We ran r²SCAN on the Pd4Se (001) surface (space group P-42_1c) (11.3 Å thick layer) and found that its density of states within about 0.2 eV of the Fermi level is 0.580 states/eV per atom. We ran WC on rocksalt LuS (space group Fm-3m) (ε_biax = -0.75% in the (001) plane) and found that its density of states within about 0.2 eV of the Fermi level is 0.389 states/eV per atom, its mean Fermi velocity is 9.943 10⁵ m/s, its energy relative to the unstrained cell is 2.042 meV/atom and its mean in-plane stress, positive in tension is -2.415 GPa. We ran WC on bcc K and found that its density of states within about 0.2 eV of the Fermi level is 0.740 states/eV per atom and its mean Fermi velocity is 8.278 10⁵ m/s. When TaGeSi (space group P3212) is calculated with AM05, the density of states within about 0.2 eV of the Fermi level is 0.352 states/eV per atom.